According to DFT (r2SCAN), RhZnNaF6 (space group P-31c) has a ΔE_f of -2.4 eV per atom. According to DFT (r2SCAN), V3MoB4 (space group Pmm2) has a ΔE_f of -0.8 eV per atom. According to r2SCAN+U+rVV10, VMn3I8 (space group R-3m) has a ΔE_f of -0.8 eV per atom. At the DFT (r2SCAN) level, Ta3O4N (space group P3c1) shows a ΔE_f of -2.4 eV per atom.